Calculated properties

crystal, space group, system, method, remark, mean electron mass [electron masses]
Ca₅Al₂Sb₆, "Pbam, #55", -, r2SCAN+rVV10, -, 0.38
KCu₃Se₂, "P-3m1, #164", -, PBEsol, -, 0.36
PbNiSi₂O₆, "C2/c, #15", -, r2SCAN+U, -, 22.00
SrMg₂Se₃, "Immm, #71", -, r2SCAN, -, 0.19
C₅H₅AuClNO, "P-1, #2", -, r2SCAN+rVV10, -, 4.20
SrIn₂SnBr₆, "R3, #146", -, r2SCAN+rVV10, -, 1.20
Ga₅Al₃Se₇S, "P3m1, #156", at 2 GPa, r2SCAN, -, 0.59
MgCd2Te3, C2, +3% shear strain between [100] and [010], HISS+SOC, -, 0.12
B-tantalum pentoxide, "C2/c, #15", -3% uniaxial strain along [100], AK13, doubtful, 1.78
Li₂CdGeBr₆, "R3, #146", -, LDA, -, 1.01
SiGe, "P-6m2, #187", -1.5% biaxial strain in the (10-10) plane, r2SCAN, -, 0.32
potassium hexachloroniobate(V) (KNbCl₆), "C2/c, #15", -, r2SCAN+rVV10, -, 3.20